Computed values

Compound & Symmetry & Functional & Result \\
\hline
Cs2O3Te & P321 & r2SCAN & cell volume V (12 atoms) 319.6 Å³; volume per atom 26.63 Å³ \\
BCu2InSe4 & I-4 & PBEsol & cell volume V (Z = 2) 322.0 Å³ \\
AuRu2Sc3 & P4/mmm & LDA & cell volume V (6 atoms) 98.01 Å³ \\
Mo2SSe3 & P3m1 & LDA & cell volume V 113.7 Å³; number of atoms in the cell 6 \\
Cl6GeSr & R-3m & r2SCAN & cell volume V (hexagonal axes, 24 atoms) 679.0 Å³ \\
Li4AgCl5 & R-3m & HSE06 & cell volume V (hexagonal axes, Z = 3) 535.8 Å³ \\
Li2N4NpPu & I-4m2 & r2SCAN & cell volume V 208.0 Å³; number of formula units Z 2 \\
NaCl-type SeSr & - & PBEsol & cell volume V 237.9 Å³; number of atoms in the cell 8 \\
HgZnGeS4 & I-4 & r2SCAN & cell volume V (14 atoms) 314.0 Å³ \\
Ba2O8P2Zn & P-3m1 & r2SCAN & cell volume V (13 atoms) 204.1 Å³ \\
Be2Cu2HgO6 & P1 & r²SCAN+rVV10 & cell volume V (Z = 4) 433.0 Å³ \\
Li5NiO4 & Pmmn & r²SCAN+U & cell volume V 188.8 Å³; number of formula units Z 2 \\
Pd23Rh4Y9 & P4/mmm & r2SCAN & cell volume V (36 atoms) 612.7 Å³ \\
Ti3CuAl2 & P3m1 & r²SCAN+SOC & cell volume V (6 atoms) 95.51 Å³ \\
Hg3(BF4)F & P1 & optB86b-vdW & cell volume V (Z = 1) 181.5 Å³ \\
Ca2O6WZr & P2_1/c & r²SCAN+U & cell volume V (Z = 2) 250.2 Å³; volume per atom 12.51 Å³ \\
SnSr2 & Fm-3m & PBE & cell volume V (12 atoms) 519.1 Å³; volume per atom 43.26 Å³ \\
Ag2BaSe2 & I4/mmm & PBE & cell volume V (Z = 2) 255.0 Å³ \\
Ni4Si4SrZr & P4mm & SevenNet-l3i5 (machine-learned potential) & cell volume V (10 atoms) 148.5 Å³ \\
LuO8ScTa2 & Cm & PBE & cell volume V 350.3 Å³; number of formula units Z 2; volume per atom 14.60 Å³ \\
Al2InO8ScZn2 & Pm & SevenNet-l3i5 (machine-learned potential) & cell volume V (14 atoms) 159.3 Å³; volume per atom 11.38 Å³ \\
AuCuLiSn & P-3m1 & r2SCAN & cell volume V 135.7 Å³; number of formula units Z 2; volume per atom 16.96 Å³ \\
Ba2LaTaO6 & R-3 & PBE & cell volume V (hexagonal axes) 493.6 Å³; number of formula units Z 3 \\
CuLuNiZn & R3m & PBEsol & cell volume V (hexagonal axes, Z = 3) 187.7 Å³; volume per atom 15.64 Å³ \\
CoO6Pr2Ti & Fm-3m & PBEsol & cell volume V 438.8 Å³; number of formula units Z 4 \\
AlMo2O8Rb & P-3 & r2SCAN & cell volume V 197.9 Å³; number of formula units Z 1; volume per atom 16.49 Å³ \\
As2CdSSiZn & Cmc2_1 & HSEsol & cell volume V 529.2 Å³; number of formula units Z 4 \\
AgCu3Se2 & R-3m & PBE & cell volume V (hexagonal axes) 314.2 Å³; number of formula units Z 3 \\
Cd3Se2Te & P-3m1 & PBE & cell volume V 150.7 Å³; number of formula units Z 1 \\
As3In8N5 & Pm & PET-OMat-S (machine-learned potential) & cell volume V 324.4 Å³; number of atoms in the cell 16 \\
Cs2Ca2BrCl5 & Amm2 & r²SCAN+rVV10 & cell volume V 616.4 Å³; number of formula units Z 2 \\
O3Sn2 & P2_1/c & r2SCAN & cell volume V (20 atoms) 281.2 Å³; volume per atom 14.06 Å³ \\